r²SCAN+rVV10 predicts that PbGaO2Cl (P21/m) has a shortest Ga–O distance of 1.87 Å, a shortest Ga–Cl distance of 2.24 Å and a shortest Pb–O distance of 2.31 Å.
r²SCAN predicts that cubic ZnFr2F6 (Fm-3m) has a shortest Zn–F distance of 1.88 Å and a shortest Fr–F distance of 3.27 Å.